Calculated properties

Task: estimate the r2SCAN result for IrYB2 [Pnma].
Answer: conventional cell volume 200.5 Å³ and number of formula units Z 4

Task: estimate the r²SCAN+rVV10 result for SnHgAg2Se4 [Pc].
Answer: volume of the conventional unit cell (16 atoms) 442.6 Å³ and volume per atom 27.66 Å³

Q: What does PBEsol give for GaB2N2P [I-4m2]?
A: The volume of the unit cell is 114.5 Å³ and the number of atoms in the cell is 12.

Q: What does r2SCAN give for WMo2Nb3B6 [C2]?
A: The unit-cell volume is 259.8 Å³ and the number of formula units Z is 2.

Q: What does r2SCAN give for In2Bi2S5O [P1]?
A: The unit cell volume is 234.1 Å³, the number of atoms in the cell is 10 and the volume per atom is 23.41 Å³.

Q: What does PBEsol give for K3La2TbS6 [C2/m]?
A: The cell volume (Z = 2) is 653.0 Å³ and the volume per atom is 27.21 Å³.

Task: estimate the rVV10 result for ZrSeTe [P6_3mc].
Answer: unit cell volume (6 atoms) 176.1 Å³

Q: What does r2SCAN give for CdCaK2Sb2 [P-4m2]?
A: The unit-cell volume (Z = 1) is 209.0 Å³ and the volume per atom is 34.83 Å³.

Q: What does SevenNet-0 (machine-learned potential) give for ZnCd2SSe2 [Cmc2_1]?
A: The volume of the unit cell is 633.2 Å³ and the number of formula units Z is 4.

Task: estimate the r2SCAN result for GdThCN [P4/mmm].
Answer: volume of the conventional unit cell (Z = 1) 69.08 Å³

Task: estimate the r2SCAN result for LaCsTe2O8 [P-3m1].
Answer: volume of the conventional unit cell 277.7 Å³, number of formula units Z 1 and volume per atom 23.14 Å³

Task: estimate the WC result for Al5TaTi6 [Cmmm].
Answer: volume of the conventional unit cell (24 atoms) 388.8 Å³

Task: estimate the optB86b-vdW result for HgBr [R-3m].
Answer: unit cell volume (hexagonal axes) 449.2 Å³ and number of atoms in the cell 12

Task: estimate the PBEsol result for InLaSr [P6_3/mmc].
Answer: unit cell volume 197.7 Å³, number of formula units Z 2 and volume per atom 32.95 Å³

Task: estimate the r²SCAN+rVV10 result for SrGeO3 [P2_1/c].
Answer: volume of the conventional unit cell 583.6 Å³, number of atoms in the cell 40 and volume per atom 14.59 Å³

Task: estimate the MS-PBEl result for NbPd2 [Immm].
Answer: unit cell volume 92.68 Å³ and number of formula units Z 2